r2SCAN gives monoclinic SrCa₃Mg₂Se₆ (C2, No. 5) a unit cell volume of 602.3 Å³ and a number of formula units Z of 2.